DFT results

We ran HSE06 + spin-orbit coupling on hole-type charge carriers in titanium iron platinum antimonide Ti$_2$FePtSb$_2$ [I-42d] and found that its Seebeck coefficient at 600 K and a carrier concentration of 1e+18 cm⁻³ is 765 μV/K, its Seebeck coefficient at 600 K and a carrier concentration of 1e+19 cm⁻³ is 567 μV/K, its Seebeck coefficient at 600 K and a carrier concentration of 1e+20 cm⁻³ is 373 μV/K and its Seebeck coefficient at 600 K and a carrier concentration of 1e+21 cm⁻³ is 196 μV/K. We ran r2SCAN shifted to the HSE06 gap on CaPtTeO6 [P-31c] and found that its static refractive index n(0) is 2.04, its ε$_{inf}$ is 4.16, its n(589 nm) is 2.09, its long-wavelength Δn is 0.184, its birefringence at 589 nm is 0.208 and its Abbe number V$_d$ is 28. When the Sc-Ru-Zn compound Sc$_2$RuZn$_3$ [R-3m] is calculated with DFT-r2SCAN (remark: metallic, and in good metals electrons carry most of the heat), the electronic thermal conductivity LσT at 300 K (Wiedemann–Franz) is 30 W/m·K, the B/G is 2.13, the P-wave velocity V$_P$ is 5.43 km s⁻¹, the v$_t$ is 2.92 km s⁻¹, the mean acoustic wave velocity is 3.26 km s⁻¹, the θ$_{Debye}$ is 383 K and the minimal lattice thermal conductivity (k$_{min}$) is 0.98 W/m·K. We ran DFT-r2SCAN on Eu$_2$H$_3$I [P-3m1] and found that its N$_V$ (300 K) is 3.5e+18 cm⁻³, its VB1–VB2 splitting in the spin channel of the VBM is 0.61 eV and its ΔE to VB top of opposite spin is 2.07 eV. We ran DFT-r2SCAN on the manganese iridium gallium silicide Mn$_4$Ir$_2$GaSi [P-4m2] and found that its density of states at the Fermi energy is 0.21 per eV per atom. We ran r2SCAN+rVV10 with HSE06 band edges on antimony incorporated on the germanium sublattice (SbGe) in stannite Cu$_2$CdGeTe$_4$ (Δμ at the growth limit of lowest defect ΔH$_f$) and found that its defect formation energy E^f for a mid-gap Fermi level is 0.91 eV. When the Y-Zr-Cu compound Y$_2$ZrCu [P4/mmm] is calculated with DFT-r2SCAN, the heat of formation is -0.02 eV atom⁻¹. When Cs2Cr(NO3)5 [P3221] is calculated with r2SCAN+U shifted to the HSE06 gap, the threshold energy for direct absorption of 1 per micrometer is 4.98 eV, the calculated offset of the absorption onset above the band gap is 0.23 eV, the threshold energy for direct absorption of 10 per micrometer is 5.25 eV, the optical absorption coefficient for vertical transitions at a wavelength of 589 nm is 0.00 per μm and the ideal solar cell efficiency η (thickness L = 0.5 μm, direct absorption) is 0.0 %. When the strontium nickel hydride SrNiH$_3$ [P6$_3$/mmc] is calculated with r2SCAN, for the best-conducting or the mean polarisation, the ħω_p of the lowest plasmon (most conductive polarisation or polarisation average) is 1.73 eV. When the barium strontium tin antimonide Ba$_2$SrSn$_2$Sb$_4$ [C2/m] is calculated with r2SCAN+rVV10, the D(E$_F$) with spin-orbit interaction is 0.31 per eV per atom. When TiSe$_2$(0001) on top of cubic ZnS(110) is calculated with r2SCAN+rVV10, the minimum distance across the interface d$_{min}$ is 3.45 angstrom and the interface dipole Δ is 0.03 eV. We ran DFT-r2SCAN on the Nb-V-W compound Nb$_2$V$_3$W [R-3m] and found that its imaginary dielectric function ε$_2$ (interband only) at 3 eV is 17 and its imaginary dielectric function ε$_2$ (interband only) at 5 eV is 17. We ran r2SCAN + spin-orbit coupling on n-type conduction in magnesium palladium silicide Mg$_5$Pd$_{10}$Si$_{16}$ [F-43m] (remark: The undoped crystal's own electrons and holes change the coefficient by 10 μV/K or more up to 10²¹ per cm³ at 300 K, up to 10²¹ at 600 K and up to 10²¹ at 900 K, and the second set's often at heavier doping and lower temperature too. Those values hang on the overlap, and on giving electrons and holes the same relaxation time. HSE06 gives these bands no gap) and found that its Seebeck coefficient at 900 K and a carrier concentration of 1e+18 cm⁻³ is -44 μV/K, its Seebeck coefficient at 900 K and a carrier concentration of 1e+19 cm⁻³ is -44 μV/K, its Seebeck coefficient at 900 K and a carrier concentration of 1e+20 cm⁻³ is -45 μV/K and its Seebeck coefficient at 900 K and a carrier concentration of 1e+21 cm⁻³ is -44 μV/K. When AgSbS2 [Pnma] is calculated with DFT-r2SCAN, the shear modulus G is 13.5 GPa, the modulus of elasticity in tension is 36.3 GPa, the transverse contraction ratio is 0.34, the ρ is 5.10 g/cm^3, the hydrostatic bulk modulus is 36.9 GPa and the universal elastic anisotropy (A$_U$) is 0.82. When AgSbS2 (miargyrite, C2/c) is measured, the density is 5.25 g/cm³. We ran DFT-HSE06 on the sodium iridium cadmium hydride NaIrCdH$_6$ [F-43m] and found that its calculated direct gap E$_g$^dir is 5.15 eV, its calculated band gap with SOC is 4.58 eV and its calculated min. direct gap (incl. SOC) is 4.88 eV. When the barium manganese tungsten oxide BaMnWO$_6$ [P312] (+1% [11-20] uniaxial strain) is calculated with DFT-r2SCAN, the softest optical mode frequency at q = 0 (negative if unstable) is 66.89 1/cm. When the rubidium lead yttrium chloride RbPb$_2$YCl$_8$ [P2/m] is calculated with r2SCAN+rVV10 shifted to the HSE06 gap, the threshold energy for direct absorption of 1 per micrometer is 4.85 eV, the calculated offset of the absorption onset above the band gap is 0.46 eV, the threshold energy for direct absorption of 10 per micrometer is 5.12 eV, the optical absorption coefficient for vertical transitions at a wavelength of 589 nm is 0.00 per μm and the ideal solar cell efficiency η (thickness L = 0.5 μm, direct absorption) is 0.0 %. When the rhodium titanium sulfide RhTi$_4$S$_8$ [C2/m] is calculated with DFT-r2SCAN, the hydrostatic bulk modulus is 76.1 GPa. When the La-Mg-Zn compound LaMgZn [Pmma] is calculated with DFT-r2SCAN, the plasma frequency is 4.07 eV, the RMS Fermi velocity is 4.73 ×10⁵ m/s, the ρ$_{0λ}$ product is 14.6 ×10⁻¹⁶ Ω m², the ħω_p,min is 3.17 eV, the largest intraband plasma frequency is 5.39 eV and the figure of merit ρλ along the optimal transport axis is 8.59 ×10⁻¹⁶ Ω m². We ran DFT-r2SCAN on the scandium aluminum nitride ScAl$_3$N$_4$ [R3m] (-0.75% (0001) biaxial strain) and found that its (0001) out-of-plane strain is 0.316 %. When amorphous Si63Al37 oxynitride with 24% N is calculated with r2SCAN+rVV10 (remark: a learned potential made the glass; this method failed its lab check; its conductivities tend to be low), the thermal conductivity at 300 K from Allen-Feldman theory is 1.08 W/m·K and the thermal diffusivity D at T = 300 K is 0.542 mm²/s. We ran DFT-r2SCAN on Sr3AgAl4 [Pmmn] and found that its C11 is 70.9 GPa, its C12 is 23.7 GPa, its C13 is 31.0 GPa, its C22 is 52.8 GPa, its C23 is 15.6 GPa and its C33 is 79.5 GPa. When an interstitial hydrogen atom (H$_{i}$) in Mg$_2$Zn$_3$SeS$_4$ [I-4m2] (Δμ at the growth limit of lowest defect ΔH$_f$) is calculated with r2SCAN with HSE06 band edges, the energy of formation for net charge +1 with the electron chemical potential at the VBM is 0.07 eV and the energy of formation for net charge -1 with the electron chemical potential at the VBM is 4.26 eV. We ran DFT-HSE06 on BaSiSe$_3$ [C2/m] and found that its heat of formation is -1.28 eV atom⁻¹.